TlCuScBr6 (thallium copper scandium bromide) (C2, #5)
functional: r2SCAN+U+rVV10
computed least direct gap: 0.88 eV
computed band gap with spin-orbit coupling: 0.73 eV

ScNbIr2Bi2 (Pmn21)
functional: HSE06 hybrid DFT
computed least direct gap: 0.83 eV
computed band gap with spin-orbit coupling: 0.79 eV
computed least direct gap with spin-orbit coupling: 0.79 eV

Nb(S2)(P2S6) (Cmce)
functional: HSE06 hybrid DFT
computed least direct gap: 2.32 eV
computed band gap with spin-orbit coupling: 2.25 eV

CsRb4GeO3N2H3 (P-1, #2)
functional: B3LYP
computed least direct gap: 3.23 eV
density: 3.66 g/cm³

Na2CaPd2O6 (sodium calcium palladium oxide) (C2/m, #12)
functional: HSE06 hybrid DFT
computed least direct gap: 2.84 eV
computed band gap with spin-orbit coupling: 2.62 eV

Ag2Bi2PdO6 (silver bismuth palladium oxide) (C2/m, #12)
functional: HSE06 hybrid DFT
computed least direct gap: 1.65 eV
computed band gap with spin-orbit coupling: 1.32 eV
computed least direct gap with spin-orbit coupling: 1.58 eV

Fr3Hg2Cl7 (I4/mmm)
functional: HSE06 hybrid DFT
computed least direct gap: 2.80 eV
computed band gap with spin-orbit coupling: 1.49 eV
computed least direct gap with spin-orbit coupling: 2.64 eV

C15H9BF2O3 (P-1, #2)
functional: HSE06 hybrid DFT
computed least direct gap: 2.59 eV
computed band gap with spin-orbit coupling: 2.58 eV

PuMnBe2H8 (plutonium manganese beryllium hydride) (P-31m, #162)
functional: HSE06 hybrid DFT
computed least direct gap: 2.65 eV

B2AsP (I-42d)
functional: HSE06 hybrid DFT
computed least direct gap: 2.04 eV
computed band gap with spin-orbit coupling: 1.81 eV

Ba3MgRu2O9 (barium magnesium ruthenium oxide) (P-3m1, #164)
functional: r2SCAN meta-GGA
computed least direct gap: 1.28 eV

C9H16N2O3 (P-1, #2)
functional: HSE06 hybrid DFT
computed least direct gap: 5.44 eV
computed band gap with spin-orbit coupling: 5.35 eV

CaAg2InCl8 (calcium silver indium chloride) (P2/m, #10)
functional: HSE06 hybrid DFT
computed least direct gap: 0.73 eV

La6Ti3S14 (P3)
functional: HSE06 hybrid DFT
computed least direct gap: 1.10 eV

CsK2Sb2Br9 (P-3m1)
functional: HSE06 hybrid DFT
computed least direct gap: 2.29 eV
computed band gap with spin-orbit coupling: 2.11 eV
computed least direct gap with spin-orbit coupling: 2.18 eV

In3AgLa6Te2Se12 (P3, #143)
functional: r2SCANh
computed least direct gap: 2.32 eV
density: 6.03 g/cm³
energy above competing phases: 68 meV/atom